First-principles data

At the Boltzmann equation in PET-MAD, on a structure that the potential relaxed and DFT didn't level, tetragonal Ag2HgSiTe4 [I-42m] (temperature: 300) shows a MLIP-BTE ⟨κ_lat⟩ at 300 K of 0.85 W/mK, a lattice thermal conductivity (LTC) along the highest-LTC direction, MLFF-based BTE, 300 K of 0.91 W/mK, a lattice contribution to the thermal conductivity at 300 K, minimized over direction (Boltzmann equation, ML interatomic potential) of 0.82 W/mK, a ratio of largest to smallest principal lattice thermal conductivity at 300 K from the phonon Boltzmann equation with a machine-learnt potential of 1.12, an average isotopically pure lattice thermal conductivity at 300 K (BTE, machine-learning potential) of 0.86 W/mK and a MLIP-BTE average phonon linewidth normalized by frequency at 300 K of 5.01 %.
At the Boltzmann equation in PET-MAD, on a structure that the potential relaxed and DFT didn't level, Ga2Sn2GeO3N4 [P63/mmc] (temperature: 300) shows a MLIP-BTE ⟨κ_lat⟩ at 300 K of 15.34 W/mK, an average isotopically pure lattice thermal conductivity at 300 K (BTE, machine-learning potential) of 15.81 W/mK, a MLIP-BTE average phonon linewidth normalized by frequency at 300 K of 1.75 %, a wave-like tunneling fraction of κL at 300 K from the Boltzmann transport equation with a machine learning potential of 2.12 %, a four-phonon scattering fraction for heat-carrying phonons at 300 K (BTE, MLIP) of 3.2 % and a κ-weighted median phonon MFP (MLIP, BTE, 300 K) of 52.4 nm.